{"formula": "HfNbO4", "sg": "P-4m2", "xc": "PET-MAD-S 1.6 (machine-learned potential)", "unit cell volume (6 atoms) [Å³]": 64.58}
{"formula": "Nb5Te4", "sg": "I4/m", "xc": "PET-OMat-S (machine-learned potential)", "unit cell volume (18 atoms) [Å³]": 408.6}
{"formula": "Ba2MgZn4Al3", "sg": "P-4m2", "xc": "r²SCAN", "unit cell volume [Å³]": 232.7, "number of atoms in the cell": 10, "volume per atom [Å³]": 23.27}
{"formula": "cubic SrF2", "xc": "AFQMC", "unit cell volume (Z = 4) [Å³]": 194.0, "volume per atom [Å³]": 16.17}